Computed values

Compound & Symmetry & Theory & Remark & V/N [Å³/atom] \\
\hline
Hf5AlC2 & P-6m2 & r²SCAN & doubtful & 17.1 \\